Calculated properties

PET-MAD-S 1.6 (machine-learned potential) gives MgAl$_2$Se$_4$ spinel a volume per atom of 22 A^3/atom.
r²SCAN predicts that CsLuTe$_2$ (cesium lutetium telluride) (space group R$\bar{3}$m, no. 166) (remark: without LO-TO splitting) has a maximum zone-center phonon frequency (no LO-TO splitting) of 142 cm^-1.
HSE predicts that TlI (thallium iodide) (space group P6$_3$/mmc, no. 194) has a calculated band gap of 2.5 eV. In the lab, TlI (Cmcm) shows a band gap of 2.79 eV.
PBEsol, from the optical spectrum predicts that PdCu4Al2 (space group R-3m) (wavelength: 800, thickness: 10) has a free-carrier plasma energy of 8.20 eV.
GGA-PBEsol gives B$_4$P$_3$N (space group P$\bar{4}$3m, no. 215) a ΔH$_f$ of -0.3 eV atom⁻¹.
vdW-DF-cx predicts that Sr2NH (space group R-3m) (+1.2% uniaxial strain along [11-20]) has a volume per atom of 20 A^3/atom.
r²SCAN+U fit to orders, Monte Carlo predicts that RbMnF$_4$ (rubidium manganese fluoride) (space group C2/m, no. 12) (transition: Curie) has a Curie temperature from energy mapping of 73 K.
PET-MAD-S 1.6+D3(BJ) (machine-learned potential) gives a nanosheet of InS (indium sulfide) (space group P6$_3$/mmc, no. 194) (1 layer) a cleaving energy of 0.3 J/m^2.